DFT results

Q: What does r2SCAN+rVV10 shifted to the HSE06 gap give for BiBr6CdCs [P312, No. 149]?
A: The onset of direct absorption at 1 per μm is 4.42 eV, the computed onset above band gap is 0.02 eV, the onset of direct absorption at 10 per μm is 4.52 eV, the direct absorption at 589 nm is 0.00 per μm and the efficiency of an ideal solar cell 0.5 μm thick by direct absorption is 0.0 %.